1. Zr2TiWSi4 (Pm, #6): r2SCAN shortest bond length from W to its first coordination sphere 2.584 Å, distance from tungsten to the furthest atom in its first coordination sphere 2.813 Å